Computed values

- BaMn2N3 in Cmcm: r2SCAN energy above the hull (EAH) 144 meV/atom, cohesive energy Ec 4.41 eV atom⁻¹, Fermi-level density of states 0.27 per eV per atom, bare Sommerfeld coefficient 3.78 mJ/(mol K²), crystal density 5.15 g/cm³
- LiNi2Si in Fm-3m: r2SCAN energy above the hull (EAH) 0.0 meV/atom, cohesive energy Ec 4.37 eV atom⁻¹, Fermi-level density of states 0.54 per eV per atom, bare Sommerfeld coefficient 5.08 mJ/(mol K²), crystal density 6.13 g/cm³
- VRhPt2 in P4/mmm, No. 123: r2SCAN energy above the hull (EAH) 0.0 meV/atom, cohesive energy Ec 5.87 eV atom⁻¹, Fermi-level density of states 0.97 per eV per atom, bare Sommerfeld coefficient 9.12 mJ/(mol K²), crystal density 15.75 g/cm³, DFT+SOC formation energy -0.499 eV atom⁻¹
- Y4MgCu5 in P4/mmm, No. 123: r2SCAN energy above the hull (EAH) 69 meV/atom, cohesive energy Ec 3.94 eV atom⁻¹, Fermi-level density of states 0.56 per eV per atom, bare Sommerfeld coefficient 13.2 mJ/(mol K²), crystal density 5.86 g/cm³
- Sc3HfRh2 in Pmc21, No. 26: r2SCAN energy above the hull (EAH) 51 meV/atom, cohesive energy Ec 5.56 eV atom⁻¹, Fermi-level density of states 0.85 per eV per atom, bare Sommerfeld coefficient 12.00 mJ/(mol K²), crystal density 7.33 g/cm³, DFT+SOC formation energy -0.675 eV atom⁻¹
- MgCoZn in Imma, No. 74: r2SCAN energy above the hull (EAH) 0.0 meV/atom, cohesive energy Ec 2.72 eV atom⁻¹, Fermi-level density of states 0.36 per eV per atom, bare Sommerfeld coefficient 2.58 mJ/(mol K²), crystal density 5.70 g/cm³
- Zr2PdGa8 in P4/mmm, No. 123: r2SCAN energy above the hull (EAH) 47 meV/atom, cohesive energy Ec 3.93 eV atom⁻¹, Fermi-level density of states 0.27 per eV per atom, bare Sommerfeld coefficient 6.9 mJ/(mol K²), crystal density 7.45 g/cm³
- Ac3Ni2MnO9 in P-3m1, No. 164: r²SCAN+U energy above the hull (EAH) 9 meV/atom, Fermi-level density of states 0.07 per eV per atom, bare Sommerfeld coefficient 2.4 mJ/(mol K²), crystal density 9.16 g/cm³, DFT+SOC formation energy -2.709 eV atom⁻¹
- Sr3Au2Al9 in Immm, No. 71: r2SCAN energy above the hull (EAH) 104 meV/atom, cohesive energy Ec 3.55 eV atom⁻¹, Fermi-level density of states 0.35 per eV per atom, bare Sommerfeld coefficient 11.6 mJ/(mol K²), crystal density 4.98 g/cm³, DFT+SOC formation energy -0.373 eV atom⁻¹
- CaLaRh2As2 in Imm2, No. 44: r2SCAN energy above the hull (EAH) 24 meV/atom, cohesive energy Ec 4.90 eV atom⁻¹, Fermi-level density of states 0.56 per eV per atom, bare Sommerfeld coefficient 7.86 mJ/(mol K²), crystal density 6.89 g/cm³
- Nb2Co2Zn in P4/mbm, No. 127: r2SCAN energy above the hull (EAH) 86 meV/atom, cohesive energy Ec 4.83 eV atom⁻¹, Fermi-level density of states 0.40 per eV per atom, bare Sommerfeld coefficient 4.75 mJ/(mol K²), crystal density 8.57 g/cm³
- Ba2Ir2Ga in C2/c, No. 15: r2SCAN energy above the hull (EAH) 75 meV/atom, cohesive energy Ec 4.63 eV atom⁻¹, Fermi-level density of states 0.45 per eV per atom, bare Sommerfeld coefficient 5.35 mJ/(mol K²), crystal density 9.65 g/cm³, DFT+SOC formation energy -0.373 eV atom⁻¹
- CuAsO3 in R-3, No. 148: r2SCAN energy above the hull (EAH) 141 meV/atom, cohesive energy Ec 4.01 eV atom⁻¹, Fermi-level density of states 0.09 per eV per atom, bare Sommerfeld coefficient 1.05 mJ/(mol K²), crystal density 5.89 g/cm³
- CaYCu2Si4 in Amm2, No. 38: r2SCAN energy above the hull (EAH) 54 meV/atom, cohesive energy Ec 4.61 eV atom⁻¹, Fermi-level density of states 0.24 per eV per atom, bare Sommerfeld coefficient 4.40 mJ/(mol K²), crystal density 4.47 g/cm³
- La2AgZn5 in Cmcm, No. 63: r2SCAN energy above the hull (EAH) 20 meV/atom, cohesive energy Ec 2.61 eV atom⁻¹, Fermi-level density of states 0.70 per eV per atom, bare Sommerfeld coefficient 13.20 mJ/(mol K²), crystal density 7.05 g/cm³
- NbWCrMn in F-43m: r2SCAN energy above the hull (EAH) 152 meV/atom, cohesive energy Ec 5.16 eV atom⁻¹, Fermi-level density of states 0.36 per eV per atom, bare Sommerfeld coefficient 3.40 mJ/(mol K²), crystal density 11.47 g/cm³, DFT+SOC formation energy 0.119 eV atom⁻¹
- La4RuGa3 in Pmm2: r2SCAN energy above the hull (EAH) 53 meV/atom, cohesive energy Ec 4.39 eV atom⁻¹, Fermi-level density of states 0.71 per eV per atom, bare Sommerfeld coefficient 13.44 mJ/(mol K²), crystal density 6.77 g/cm³
- La6CuIn5 in Cmmm: r2SCAN energy above the hull (EAH) 58 meV/atom, cohesive energy Ec 3.81 eV atom⁻¹, Fermi-level density of states 0.86 per eV per atom, bare Sommerfeld coefficient 24.2 mJ/(mol K²), crystal density 6.75 g/cm³
- MgCu4Al3 in P4/mmm, No. 123: r2SCAN energy above the hull (EAH) 58 meV/atom, cohesive energy Ec 3.70 eV atom⁻¹, Fermi-level density of states 0.22 per eV per atom, bare Sommerfeld coefficient 4.08 mJ/(mol K²), crystal density 5.60 g/cm³
- Sc12Ni6Pt in Im-3, No. 204: r2SCAN energy above the hull (EAH) 53 meV/atom, cohesive energy Ec 4.74 eV atom⁻¹, Fermi-level density of states 0.89 per eV per atom, bare Sommerfeld coefficient 40.1 mJ/(mol K²), crystal density 5.13 g/cm³, DFT+SOC formation energy -0.424 eV atom⁻¹
- WRhPt6 in I4/mmm, No. 139: r2SCAN energy above the hull (EAH) 37 meV/atom, cohesive energy Ec 6.13 eV atom⁻¹, Fermi-level density of states 1.10 per eV per atom, bare Sommerfeld coefficient 20.64 mJ/(mol K²), crystal density 20.02 g/cm³, DFT+SOC formation energy -0.189 eV atom⁻¹
- La2Pd6Au in P-3m1: r2SCAN energy above the hull (EAH) 62 meV/atom, cohesive energy Ec 4.70 eV atom⁻¹, Fermi-level density of states 0.24 per eV per atom, bare Sommerfeld coefficient 5.13 mJ/(mol K²), crystal density 10.46 g/cm³, DFT+SOC formation energy -0.713 eV atom⁻¹
- TmNiGa4 in Cmcm: r2SCAN energy above the hull (EAH) 0.0 meV/atom, Fermi-level density of states 0.28 per eV per atom, bare Sommerfeld coefficient 3.96 mJ/(mol K²), crystal density 8.54 g/cm³
- SrCa6Ni2 in Immm, No. 71: r2SCAN energy above the hull (EAH) 106 meV/atom, cohesive energy Ec 2.57 eV atom⁻¹, Fermi-level density of states 0.78 per eV per atom, bare Sommerfeld coefficient 16.65 mJ/(mol K²), crystal density 2.45 g/cm³
- TiNi6Al5 in Immm, No. 71: r2SCAN energy above the hull (EAH) 24 meV/atom, cohesive energy Ec 4.85 eV atom⁻¹, Fermi-level density of states 0.48 per eV per atom, bare Sommerfeld coefficient 13.6 mJ/(mol K²), crystal density 6.16 g/cm³
- Zr4Rh in I4/m: r2SCAN energy above the hull (EAH) 19 meV/atom, cohesive energy Ec 5.98 eV atom⁻¹, Fermi-level density of states 1.03 per eV per atom, bare Sommerfeld coefficient 12.20 mJ/(mol K²), crystal density 7.48 g/cm³
- HfNb3C4 in Pm-3m, No. 221: r2SCAN energy above the hull (EAH) 12 meV/atom, cohesive energy Ec 7.76 eV atom⁻¹, Fermi-level density of states 0.31 per eV per atom, bare Sommerfeld coefficient 5.92 mJ/(mol K²), crystal density 9.10 g/cm³, DFT+SOC formation energy -0.749 eV atom⁻¹
- Zr2Si in Pnma: r2SCAN energy above the hull (EAH) 122 meV/atom, cohesive energy Ec 6.05 eV atom⁻¹, Fermi-level density of states 0.73 per eV per atom, bare Sommerfeld coefficient 5.16 mJ/(mol K²), crystal density 5.87 g/cm³; vs observed: Zr2Si (C16, I4/mcm): density 6 g/cm³
- Nb5Fe in Cmmm, No. 65: r2SCAN energy above the hull (EAH) 60 meV/atom, cohesive energy Ec 6.09 eV atom⁻¹, Fermi-level density of states 0.87 per eV per atom, bare Sommerfeld coefficient 12.30 mJ/(mol K²), crystal density 8.52 g/cm³
- Sr7CaCo2Fe6O24 in Amm2, No. 38: r²SCAN+U energy above the hull (EAH) 36 meV/atom, Fermi-level density of states 0.11 per eV per atom, bare Sommerfeld coefficient 10.8 mJ/(mol K²), crystal density 5.48 g/cm³
- ZnMn2O6 in P-31m: r²SCAN+U energy above the hull (EAH) 182 meV/atom, Fermi-level density of states 0.26 per eV per atom, bare Sommerfeld coefficient 5.58 mJ/(mol K²), crystal density 5.13 g/cm³
- Zr3Pd3Zn2Al in Amm2: r2SCAN energy above the hull (EAH) 0.0 meV/atom, cohesive energy Ec 4.66 eV atom⁻¹, Fermi-level density of states 0.63 per eV per atom, bare Sommerfeld coefficient 13.32 mJ/(mol K²), crystal density 7.97 g/cm³